DFT results

Q: What does DFT-LDA give for wurtz-stannite Ag2ZnSiS4 (under biaxial strain of +1% in the (001) plane)?
A: The calculated band gap is 1.15 eV.
In the lab, unstrained Ag2ZnSiS4 (Pc) shows an optical gap of 3.28 eV.

Task: estimate the G0W0 with spin-orbit coupling result for Cs4ZnSb2 in R-3m.
Answer: calculated band gap 1.97 eV

Task: estimate the HSE06 hybrid DFT result for Zr2AuCd in P4mm.
Answer: calculated band gap 0.00 eV

Q: What does HSE06 hybrid DFT give for BiAs2 in C2/m?
A: The calculated band gap is 0.00 eV.

Task: estimate the DFT-LDA result for Zr2TiRh3 in P4/mmm.
Answer: calculated band gap 0.00 eV

Task: estimate the HSE06 hybrid DFT result for Li2IBr·2H2O in Pmm2.
Answer: calculated band gap 5.00 eV

Q: What does r²SCAN-L give for Ti2InN in R-3m?
A: The calculated band gap is 0.00 eV.
When Ti2InN (Cr2AlC type, P63/mmc) is measured, the band gap is 0 eV (a metal, no gap).

Q: What does HSE06 hybrid DFT give for KLiZrTe3 in P21/m?
A: The calculated band gap is 0.92 eV.